O4 Se1 Sn1 (space group Ima2) by DFT-r2SCAN → unit cell volume (Z = 4) 348.5 Å³, volume per atom 14.52 Å³
Li2Sn2Se3 (space group C2/m) by DFT-r2SCAN → unit cell volume 346.8 Å³, number of formula units Z 2
C1 S3 Zr6 (space group P2_1/c) by DFT-r2SCAN → unit cell volume (20 atoms) 352.8 Å³
Ba3 O3 S4 Ti2 (space group P6_3) by DFT-HSE06 → unit cell volume (24 atoms) 553.1 Å³
cubic RuSe2 by r2SCAN0 → unit cell volume 208.4 Å³, number of formula units Z 4
In3 S6 Sc1 (space group I4_1/amd) by DFT-r2SCAN → unit cell volume (Z = 8) 1898 Å³
PrMg5Pt2 (space group Immm) by DFT-r2SCAN → unit cell volume 343.8 Å³, number of formula units Z 2
SnZrSi2O8 (space group P3m1) by DFT-PBEsol → unit cell volume 266.6 Å³, number of formula units Z 1